With r2SCAN+D3(BJ), we obtain for CuSnO2 (C2/m) (-4.5% (010) biaxial strain, out-of-plane dimension fixed) a total magnetic moment per atom of 0.00 μ_B/atom.
With HSE06, we obtain for CrPt12Zn3 (P4/mmm) ((001)-plane biaxial strain: -0.5%) a total magnetic moment per atom of 0.15 μ_B/atom.